First-principles data

With r2SCAN+rVV10, we obtain for C11H7BF9N3 (P21) a hole effective mass along b of 26 mₑ.
Calculations on römerite (Fe3(SO4)4·14H2O) with r2SCAN+U+rVV10 yield an energy separation to the next valence band of the same spin of 2.49 eV and a magnitude of the VBM offset between spin channels of 1.71 eV.
Calculations on the (100) surface of CuC4N2H4Cl2 (C2/m) (ending in 2 H over Cl, from the bulk band edges) with r2SCAN+rVV10 yield a surface ionization potential (IP) of 6.12 eV.
With r2SCAN+rVV10, we obtain for KNaRuOsO6 (R-3) a V/N of 13.3 Å³/atom.
Calculations on Tl2GaAlS4 (I-4) with HSE06 yield a computed band gap E_g of 2.84 eV.
Calculations on La2ScAg3Sn4 (P-4m2) with r2SCAN yield an electron occupation of the 4d subshell per silver atom of 9.8, a centre of gravity of the occupied Ag 4d states with respect to the Fermi energy of -5.46 eV, an electron occupation of the 5s subshell per tin atom of 1.5, a centre of gravity of the occupied Sn 5s states with respect to the Fermi energy of -7.62 eV, an electron occupation of the 5p subshell per tin atom of 3.1 and a centre of gravity of the occupied Sn 5p states with respect to the Fermi energy of -2.66 eV.
Calculations on RhGe/GaN(10-10) with r2SCAN yield an interface energy E_int of 1.82 J/m².
Calculations on ZrCoP (Pnma) with r2SCAN + SOC (remark: The undoped crystal's own electrons and holes change the coefficient by 10 μV/K or more up to 10²¹ per cm³ at 300 K, up to 10²¹ at 600 K and up to 10²¹ at 900 K, and the second set's often at heavier doping and lower temperature too. Those values, of which some even have their sign reversed, hang on the overlap, and on giving electrons and holes the same relaxation time. r2SCAN can close a real gap. HSE06 gives these bands no gap) yield an intrinsic a-axis conductivity normalised by the relaxation time τ at 300 K of 13 ×10¹⁸ per Ω m s, an intrinsic a-axis conductivity normalised by the relaxation time τ at 600 K of 14 ×10¹⁸ per Ω m s, an intrinsic a-axis conductivity normalised by the relaxation time τ at 900 K of 17 ×10¹⁸ per Ω m s, a b-axis electrical conductivity per relaxation time σ/τ of the undoped material at 300 K of 27 ×10¹⁸ per Ω m s, a b-axis electrical conductivity per relaxation time σ/τ of the undoped material at 600 K of 36 ×10¹⁸ per Ω m s and a b-axis electrical conductivity per relaxation time σ/τ of the undoped material at 900 K of 46 ×10¹⁸ per Ω m s.